According to r2SCAN+rVV10, triclinic AlSeCl<sub>7</sub> (space group P1) has a stiffness matrix element C<sub>45</sub> of 0.0 GPa, a stiffness matrix element C<sub>46</sub> of -0.3 GPa and a stiffness matrix element C<sub>56</sub> of 0.0 GPa. According to r2SCAN+rVV10, monoclinic TlGaBr<sub>4</sub> (space group P2<sub>1</sub>/c) has a minimum Ga–Br interatomic distance of 2.33 Å and a minimum Tl–Br interatomic distance of 3.31 Å. At the r2SCAN+rVV10 level, orthorhombic Ba<sub>3</sub>Ge (space group Cmcm) shows a largest atom-resolved magnetic moment of 0.08 μB and a spontaneous magnetization of 0.00 T. At the HSE06 level, hexagonal TaNbC<sub>2</sub> (space group P-6m2) shows a mean density of states in a window of roughly ±0.2 eV centred on E<sub>F</sub> of 0.368 states/eV per atom and an average v<sub>F</sub> of 7.082 10⁵ m/s. According to r2SCAN, TiTaMoMn (space group P4mm) has a magnitude of m<sub>s</sub>(Ti) with SOC of 0.52 μB, a magnitude of m<sub>s</sub>(Ta) with SOC of 0.35 μB and a magnitude of m<sub>s</sub>(Mn) with SOC of 3.09 μB. At the DD-RSH-CAM level, an O-site vacancy (V<sub>O</sub>) in monoclinic LuNbO<sub>4</sub> (space group P2/c) (site 4g at 0.26 0.44 0.98) (remark: further charges may be stable) shows a trap level E<sub>t</sub> − E<sub>v</sub> (+2/+1) of 4.23 eV, a trap depth E<sub>c</sub> − E<sub>t</sub> (+2/+1) of 1.79 eV, a trap level E<sub>t</sub> − E<sub>v</sub> (+1/0) of 4.43 eV and a trap depth E<sub>c</sub> − E<sub>t</sub> (+1/0) of 1.59 eV. According to r2SCAN with HSE06 band edges, interstitial H (H<sub>i</sub>) in orthorhombic CuMgVO<sub>4</sub> (space group Cmcm) has an emission FWHM at room temperature for hole capture in charge state 0 of 0.51 eV. According to r2SCAN with HSE06 band edges, a Sr-on-Hf antisite (Sr<sub>Hf</sub>) in perovskite SrHfS<sub>3</sub> (remark: further charges may be stable) has a trap level E<sub>t</sub> − E<sub>v</sub> (0/−2) of 0.88 eV and a trap depth E<sub>c</sub> − E<sub>t</sub> (0/−2) of 1.44 eV. According to r2SCAN, the (1-11) surface of Li20Sr10GeSi8O36(O2)2 (space group P1) has a surface energy γ of 0.94 J m⁻². According to r2SCAN, EuAu2Ge2 (space group I4/mmm) has a density of states at the Fermi level with spin-orbit coupling of 0.55 per eV per atom. At the HSE06 level, a F substitutional on S (F<sub>S</sub>) in orthorhombic Y<sub>2</sub>ZnS<sub>4</sub> (space group Pnma) (site 4c at 0.07 0.25 0.74) shows a trap level E<sub>t</sub> − E<sub>v</sub> (+1/−1) of 3.01 eV and a trap depth E<sub>c</sub> − E<sub>t</sub> (+1/−1) of 0.37 eV. According to r2SCAN, ScAgAl (space group P63/mmc) has an ε′(633 nm) of -6.2 and an imaginary part of the relative permittivity at 633 nm of 11. At the r2SCAN level, cubic Pd<sub>2</sub>AgSb (space group Fm-3m) shows a mean Bader basin volume V<sub>Bader</sub> of Pd of 16.9 Å^3, a mean Bader basin volume V<sub>Bader</sub> of Ag of 15.8 Å^3 and a mean Bader basin volume V<sub>Bader</sub> of Sb of 19.0 Å^3. According to r2SCAN, Ge3Si6C (space group Cm) (+3% uniaxial strain along [001], other dimensions held) (remark: without LO-TO splitting) has a highest-frequency Γ mode without LO–TO splitting of 604 cm^-1. According to r2SCAN+rVV10, tetragonal La<sub>5</sub>As<sub>4</sub>S (space group I4/mmm) (remark: metallic, and in good metals electrons carry most of the heat) has a Pugh's ratio B/G of 1.66, a longitudinal speed of sound of 4.75 km/s, a transverse wave speed c<sub>T</sub> of 2.74 km/s, an average elastic wave velocity v<sub>m</sub> of 3.04 km/s, a Debye characteristic temperature of 296 K and a minimum phonon thermal conductivity of 0.61 W m⁻¹ K⁻¹. At the r2SCAN+rVV10 level, monoclinic RbCaPSe<sub>4</sub> (space group P2<sub>1</sub>/m) shows a n(Rb 4p) per atom summed over filled states of 6.0, a band center ε_4p − E<sub>VBM</sub> of occupied Rb states of -10.54 eV, a n(P 3p) per atom summed over filled states of 3.0, a n(Se 4p) per atom summed over filled states of 4.8 and a band center ε_4p − E<sub>VBM</sub> of occupied Se states of -1.88 eV. At the r2SCAN+rVV10 level, Y8AsTe4Se3 (space group R-3m) shows a plasma energy ħω_p of 3.09 eV, a root mean square (RMS) electron velocity on the Fermi surface of 5.00 ×10⁵ m/s, a ρ<sub>0λ</sub> product of 28.8 ×10⁻¹⁶ Ω m², a minimum unscreened plasma frequency of 2.28 eV, a maximum plasma frequency of 3.43 eV and a ρ<sub>0λ</sub> along the best axis of 23.9 ×10⁻¹⁶ Ω m². According to r2SCAN+rVV10, a MgB<sub>2</sub>(10-11) (P6/mmm)/PbS(100) (Fm-3m) stack has a shortest nearest-neighbour distance across the interface of 1.94 Å. At the r2SCAN level, tetragonal Ta<sub>4</sub>FeNi (space group P4/mcc) shows a Fe–Fe nearest-neighbor distance of 2.45 Å, a Ni–Ni nearest-neighbor distance of 2.45 Å and a minimum Ta–Fe interatomic distance of 2.62 Å. At the LDA level, LaRh2B2N (space group I4/mmm) shows a mean density of states in a window of roughly ±0.2 eV centred on E<sub>F</sub> of 0.173 states/eV per atom. At the r2SCAN+rVV10 level, triclinic ScPSe<sub>2</sub>S<sub>2</sub> (space group P-1) shows an overall nucleus-to-nucleus thickness of the 2D sheet of 4.89 Å, an interlayer spacing in the crystal of 6.81 Å and a shortest interlayer contact distance d<sub>min</sub> of 3.58 Å. At the r2SCAN level, monoclinic Ba<sub>2</sub>AuIn (space group P2<sub>1</sub>/m) shows a n(Ba 5p) per atom summed over filled states of 6.0, an E<sub>F</sub>-referenced center of mass of the occupied Ba 5p partial DOS of -14.39 eV, a n(Au 5d) per atom summed over filled states of 9.8, an E<sub>F</sub>-referenced center of mass of the occupied Au 5d partial DOS of -4.56 eV, a n(In 5s) per atom summed over filled states of 1.6 and an E<sub>F</sub>-referenced center of mass of the occupied In 5s partial DOS of -5.27 eV. According to HSE06, a Fe substitutional on Al (Fe<sub>Al</sub>) in delafossite CuAlO<sub>2</sub> (space group R-3m) (1 in 16) (remark: doubtful: the run may have ended in a false, metastable or unconverged electronic or spin state) has a calculated widest DOS gap near the Fermi level E<sub>F</sub> of 2.460 eV, a calculated gap between the highest occupied and lowest unoccupied levels of 2.460 eV, a M<sub>tot</sub> per cell of 1 μB and a maximum atom-resolved spin moment of 1.060 μB. At the PET-MAD-S 1.6 (machine-learned potential) level, rhombohedral Ga<sub>5</sub>B<sub>3</sub>P<sub>8</sub> (space group R3m) shows a frequency of the lowest Γ-point optical mode (negative values denote imaginary frequencies) of 51.30 cm^-1, a directionally averaged lattice thermal conductivity κ<sub>L</sub> at room temperature of 34.66 W m⁻¹ K⁻¹, a κ<sub>lat</sub> ⊥ c at room temperature of 37.34 W m⁻¹ K⁻¹, a κ<sub>L</sub>,c(300 K) of 29.31 W m⁻¹ K⁻¹ and a direction-averaged lattice contribution to the thermal conductivity at room temperature with every element isotopically pure of 36.75 W m⁻¹ K⁻¹.